First-principles data

Formula, Space group, Theory, Result
radium nickel osmium oxide RaNiOsO6, #149, r²SCAN+U, electric field gradient Vzz at Ra -12.4 ×10²¹ V/m²; EFG asymmetry (Ra) 0.00; electric field gradient Vzz at Ni 0.97 ×10²¹ V/m²; EFG asymmetry (Ni) 0.01; modulus of the nickel nuclear quadrupole coupling e²Qq/h 3.79 MHz; highest NQR transition frequency for Ni 1.90 MHz
rubidium yttrium bismuth sulfide Rb2YBiS4, #10, r²SCAN+rVV10, electric field gradient Vzz at Y 2.33 ×10²¹ V/m²; EFG asymmetry (Y) 0.08; electric field gradient Vzz at Bi 3.37 ×10²¹ V/m²; EFG asymmetry (Bi) 0.17; modulus of the bismuth nuclear quadrupole coupling e²Qq/h 34.4 MHz; highest NQR transition frequency for Bi 5.71 MHz
hafnium niobium carbide HfNb3C4, #65, r2SCAN, electric field gradient Vzz at Hf -2.26 ×10²¹ V/m²; EFG asymmetry (Hf) 0.03; modulus of the hafnium nuclear quadrupole coupling e²Qq/h 184 MHz; highest NQR transition frequency for Hf 39.5 MHz
CaMgZn2Al, I-4m2, r2SCAN, electric field gradient Vzz at Al -0.07 ×10²¹ V/m²; EFG asymmetry (Al) 0.00; modulus of the aluminum nuclear quadrupole coupling e²Qq/h 0.242 MHz; highest NQR transition frequency for Al 0.073 MHz
intermetallic CaYPdZn, #38, r2SCAN, electric field gradient Vzz at Ca 1.09 ×10²¹ V/m²; EFG asymmetry (Ca) 0.83; modulus of the calcium nuclear quadrupole coupling e²Qq/h 1.07 MHz; highest NQR transition frequency for Ca 0.213 MHz; electric field gradient Vzz at Y -3.16 ×10²¹ V/m²; EFG asymmetry (Y) 0.81
intermetallic Ni3Ir, #221, r2SCAN, electric field gradient Vzz at Ni 2.23 ×10²¹ V/m²; EFG asymmetry (Ni) 0.00; modulus of the nickel nuclear quadrupole coupling e²Qq/h 8.75 MHz; highest NQR transition frequency for Ni 4.37 MHz; electric field gradient Vzz at Ir 0.00 ×10²¹ V/m²
lithium iron chromium oxide Li4FeCr3O8, #12, r²SCAN+U, electric field gradient Vzz at Fe 1.19 ×10²¹ V/m²; EFG asymmetry (Fe) 0.42
intermetallic Sc4Ir3Al, #123, r2SCAN, electric field gradient Vzz at Sc 1.42 ×10²¹ V/m²; EFG asymmetry (Sc) 0.99; modulus of the scandium nuclear quadrupole coupling e²Qq/h 7.56 MHz; highest NQR transition frequency for Sc 1.45 MHz; electric field gradient Vzz at Al 0.03 ×10²¹ V/m²
rubidium copper magnesium chloride Rb2CuMgCl5, #36, r²SCAN+rVV10, electric field gradient Vzz at Cu 7.75 ×10²¹ V/m²; EFG asymmetry (Cu) 0.27; modulus of the copper nuclear quadrupole coupling e²Qq/h 41.2 MHz; highest NQR transition frequency for Cu 20.9 MHz; electric field gradient Vzz at Mg -0.97 ×10²¹ V/m²; EFG asymmetry (Mg) 0.71
intermetallic Ag6Zn4Al, #63, r2SCAN, electric field gradient Vzz at Al 3.11 ×10²¹ V/m²; EFG asymmetry (Al) 0.19; modulus of the aluminum nuclear quadrupole coupling e²Qq/h 11.0 MHz; highest NQR transition frequency for Al 3.28 MHz
K3LaTh2Te6, C2/m, r²SCAN+rVV10, electric field gradient Vzz at La 0.68 ×10²¹ V/m²; EFG asymmetry (La) 0.04; modulus of the lanthanum nuclear quadrupole coupling e²Qq/h 3.37 MHz; highest NQR transition frequency for La 0.721 MHz; electric field gradient Vzz at Th -2.33 ×10²¹ V/m²; EFG asymmetry (Th) 0.01
TaMoB3, Cmcm, r2SCAN, electric field gradient Vzz at Ta 8.58 ×10²¹ V/m²; EFG asymmetry (Ta) 0.01; modulus of the tantalum nuclear quadrupole coupling e²Qq/h 658 MHz; highest NQR transition frequency for Ta 141 MHz; electric field gradient Vzz at Mo 3.90 ×10²¹ V/m²; EFG asymmetry (Mo) 0.67
yttrium magnesium vanadium sulfide Y3Mg2VS8, #166, r2SCAN, electric field gradient Vzz at Y 2.36 ×10²¹ V/m²; EFG asymmetry (Y) 0.43; electric field gradient Vzz at Mg -0.132 ×10²¹ V/m²; EFG asymmetry (Mg) 0.89; modulus of the magnesium nuclear quadrupole coupling e²Qq/h 0.637 MHz; highest NQR transition frequency for Mg 0.172 MHz
Na2SnSi2O7, #2, r2SCAN, electric field gradient Vzz at Sn -2.17 ×10²¹ V/m²; EFG asymmetry (Sn) 0.53
lanthanum bismuth antimonide La3Bi2Sb, #71, r²SCAN+rVV10, electric field gradient Vzz at Bi -0.60 ×10²¹ V/m²; EFG asymmetry (Bi) 0.27; modulus of the bismuth nuclear quadrupole coupling e²Qq/h 6.13 MHz; highest NQR transition frequency for Bi 1.02 MHz; electric field gradient Vzz at Sb 0.70 ×10²¹ V/m²; EFG asymmetry (Sb) 0.38
K6ZnP5, Pmmn, r²SCAN+rVV10, electric field gradient Vzz at Zn 11.9 ×10²¹ V/m²; EFG asymmetry (Zn) 0.89; modulus of the zinc nuclear quadrupole coupling e²Qq/h 35.2 MHz; highest NQR transition frequency for Zn 9.46 MHz
Y2BC2, #139, r2SCAN, electric field gradient Vzz at C -0.93 ×10²¹ V/m²; EFG asymmetry (C) 0.00
nickel titanium oxide NiTi2O5, #15, r²SCAN+U, electric field gradient Vzz at Ni -1.73 ×10²¹ V/m²; EFG asymmetry (Ni) 0.07; modulus of the nickel nuclear quadrupole coupling e²Qq/h 6.77 MHz; highest NQR transition frequency for Ni 3.39 MHz; electric field gradient Vzz at Ti 1.67 ×10²¹ V/m²; EFG asymmetry (Ti) 0.66
strontium palladium arsenide SrPdAs2, #63, r2SCAN, electric field gradient Vzz at Sr 1.14 ×10²¹ V/m²; EFG asymmetry (Sr) 0.73; modulus of the strontium nuclear quadrupole coupling e²Qq/h 8.40 MHz; highest NQR transition frequency for Sr 1.34 MHz
Zr6AuBi, Pm-3, r2SCAN, electric field gradient Vzz at Zr -7.75 ×10²¹ V/m²; EFG asymmetry (Zr) 0.90; modulus of the zirconium nuclear quadrupole coupling e²Qq/h 33.0 MHz; highest NQR transition frequency for Zr 8.87 MHz; electric field gradient Vzz at Au 0.00 ×10²¹ V/m²; electric field gradient Vzz at Bi 0.00 ×10²¹ V/m²
RbTlSe2, I4/mcm, r²SCAN+rVV10, electric field gradient Vzz at Rb 3.88 ×10²¹ V/m²; EFG asymmetry (Rb) 0.00; modulus of the rubidium nuclear quadrupole coupling e²Qq/h 12.5 MHz; highest NQR transition frequency for Rb 6.26 MHz; electric field gradient Vzz at Tl -9.52 ×10²¹ V/m²; EFG asymmetry (Tl) 0.00
barium uranium telluride BaUTe4, #12, r²SCAN+rVV10, electric field gradient Vzz at Ba -3.55 ×10²¹ V/m²; EFG asymmetry (Ba) 0.97; modulus of the barium nuclear quadrupole coupling e²Qq/h 20.2 MHz; highest NQR transition frequency for Ba 11.6 MHz
nickel platinum phosphide Ni8PtP2, #8, r2SCAN, electric field gradient Vzz at P 3.03 ×10²¹ V/m²; EFG asymmetry (P) 0.51
intermetallic V4Fe, #12, r2SCAN, electric field gradient Vzz at Fe 0.94 ×10²¹ V/m²; EFG asymmetry (Fe) 0.71
strontium uranium molybdenum oxide Sr2UMoO6, #14, r²SCAN+U, electric field gradient Vzz at Sr -4.80 ×10²¹ V/m²; EFG asymmetry (Sr) 0.30; modulus of the strontium nuclear quadrupole coupling e²Qq/h 35.4 MHz; highest NQR transition frequency for Sr 5.86 MHz; electric field gradient Vzz at Mo 0.57 ×10²¹ V/m²; EFG asymmetry (Mo) 0.68
CuAgGa2Po2Se2, #5, r²SCAN+rVV10, electric field gradient Vzz at Cu -2.40 ×10²¹ V/m²; EFG asymmetry (Cu) 0.01; modulus of the copper nuclear quadrupole coupling e²Qq/h 12.8 MHz; highest NQR transition frequency for Cu 6.39 MHz; electric field gradient Vzz at Ag -5.10 ×10²¹ V/m²; EFG asymmetry (Ag) 0.47
Ni2In-type europium(II) hydride, -, r2SCAN, electric field gradient Vzz at Eu 17.6 ×10²¹ V/m²; EFG asymmetry (Eu) 0.00; modulus of the europium nuclear quadrupole coupling e²Qq/h 383 MHz; highest NQR transition frequency for Eu 115 MHz
C2H4ONF, #2, r²SCAN+rVV10, electric field gradient Vzz at O -12.7 ×10²¹ V/m²; EFG asymmetry (O) 0.66; modulus of the oxygen nuclear quadrupole coupling e²Qq/h 7.83 MHz; highest NQR transition frequency for O 2.19 MHz; electric field gradient Vzz at N -5.64 ×10²¹ V/m²; EFG asymmetry (N) 0.34
AcTeBr, Pnma, r²SCAN+rVV10, electric field gradient Vzz at Ac 2.21 ×10²¹ V/m²; EFG asymmetry (Ac) 0.45; electric field gradient Vzz at Te -8.14 ×10²¹ V/m²; EFG asymmetry (Te) 0.06; electric field gradient Vzz at Br 7.96 ×10²¹ V/m²; EFG asymmetry (Br) 0.19
molybdenum iron platinum nitride Mo3FePtN, #198, r2SCAN, electric field gradient Vzz at N 0.14 ×10²¹ V/m²; EFG asymmetry (N) 0.00; modulus of the nitrogen nuclear quadrupole coupling e²Qq/h 0.071 MHz; highest NQR transition frequency for N 0.054 MHz
Ti2NiPt2CuAl2, #115, r2SCAN, electric field gradient Vzz at Al 0.36 ×10²¹ V/m²; modulus of the aluminum nuclear quadrupole coupling e²Qq/h 1.27 MHz; highest NQR transition frequency for Al 0.380 MHz
C12H32N2O9, #5, r²SCAN+rVV10, electric field gradient Vzz at N 2.21 ×10²¹ V/m²; EFG asymmetry (N) 0.19; modulus of the nitrogen nuclear quadrupole coupling e²Qq/h 1.09 MHz; highest NQR transition frequency for N 0.873 MHz